Compound & Space group & Functional & Result \\
\hline
trigonal BaSrAl₂Ge₂ & P-3m1, #164 & DFT (r2SCAN) & cell volume 161.9 Å³; number of formula units Z 1 \\
monoclinic Ga₂VBr₈ & C2/m, #12 & r2SCAN+U+rVV10 & unit-cell volume 664.4 Å³; number of formula units Z 2; volume per atom 30.20 Å³ \\
tetragonal MgC₂ & P4₂/mnm, #136 & DFT (r2SCAN) & cell volume 76.44 Å³; number of atoms in the cell 6 \\
monoclinic C₁₂H₁₆HgN₂S₈ & C2/m, #12 & PET-OMAD-S+D3(BJ) (machine-learned potential) & volume of the conventional unit cell (78 atoms) 995.3 Å³; volume per atom 12.76 Å³ \\